DFT results

r2SCAN predicts that Ti₄Sb₂P (Pbam, orthorhombic) has an average QTAIM atomic volume of Ti of 12.2 Å^3, an average QTAIM atomic volume of Sb of 30.7 Å^3 and an average QTAIM atomic volume of P of 23.2 Å^3.
r2SCAN gives Al₃CuTi₃Ge₂ (P6̄2m, hexagonal) an average interband contribution to Im(ε) in the 800–2500 nm range of 39.
r2SCAN gives Zn₃Au₂Ni₂ (C2/m, monoclinic) a Ni-3d N(EF) per eV per Ni atom of 0.80, an Au-5d N(EF) per eV per Au atom of 0.073 and a Zn-3d N(EF) per eV per Zn atom of 0.009.
r2SCAN+rVV10 predicts that a CuAu-type NbIr(101)/rhombohedral AlF₃(0001) stack (remark: this method failed a lab check: work of separation) has a separation work of 1.66 J m⁻².
r2SCAN+rVV10 predicts that Cu2NpI6 (C2/m) has a Cu–I nearest-neighbor distance of 2.58 angstrom and a Np–I nearest-neighbor distance of 3.05 angstrom.
r2SCAN+D3(BJ)-ATM predicts that rhombohedral KNbO3 (R3m) has a theoretical widest band gap in the vicinity of the Fermi level of 2.690 eV and a theoretical electronic gap between occupied and empty levels of 2.690 eV.
r2SCAN predicts that SnPd₆Ba₂P (R3̄m, rhombohedral) has a density of states at the Fermi energy including spin-orbit interaction of 0.41 per eV per atom.
r2SCAN+rVV10 gives CsNa2LaCl6 (R3) an occupied Cl 3p band center relative to the valence band maximum of -0.90 eV.
In experiments on AlN (F-43m), a = 4.38 Å (zincblende, 298 K). In experiments on AlN (wurtzite, P63mc), the density is 3.25 g/cm³ (300 K). HSE06 gives AlN (F-43m) a lattice parameter a of 4.364 angstrom, a density of 3.275 g/cc, an average nearest-neighbour interatomic distance of 1.890 angstrom, a minimum distance from N to its nearest neighbors of 1.890 angstrom and a maximum distance from N to its first-shell neighbors of 1.890 angstrom.
r2SCAN + spin-orbit coupling gives Sn₂MnS₄ (Imma, orthorhombic) a spin part of the magnetisation of 0.32 T.
r2SCAN predicts that a Nb₃MgO₈(0 0 1) slab (Cm, monoclinic) (2 O termination above NbO and, on the other side, 2 O termination above MgNbO) has a mean surface energy γ of 0.87 J m⁻² and a mean tensile surface stress τ (in-plane average) of 3.6 N/m.
r2SCAN predicts that SnMg₂GeN₄ (Pmn2₁, orthorhombic) has a volume per atom of 12.7 Å³/atom.
r2SCAN predicts that AlNiAg₂O₄ (P2/m, monoclinic) (remark: the magnetic order is undecided) has a maximum on-site magnetic moment of 0.95 Bohr magnetons, a net magnetization of 0.13 T, an abs((N_↑ − N_↓)/(N_↑ + N_↓)) at EF of 100 % and a magnetic energy difference ΔE = E_other − EFM (lowest-energy other order) of 4 meV per magnetic atom.
HSE06 predicts that C₃H₇O₅P (P2₁/c, monoclinic) has a theoretical band-gap energy of 6.91 eV.
r2SCAN + spin-orbit coupling gives 2H-SnS₂ (P3̄m1, trigonal) a Sa (undoped, 900 K) of -747 μV K⁻¹ and a Seebeck tensor component Scc at 900 K without doping of 343 μV K⁻¹.
r2SCAN+rVV10 gives C₂₂H₂₈MnN₄O₆ (P1̄, triclinic) an effective density of states in the valence band at 300 K of 1.1e+21 cm^-3, a ΔE to next VB (same spin) of 0.20 eV and an energy distance to the opposite-spin VBM of 1.88 eV.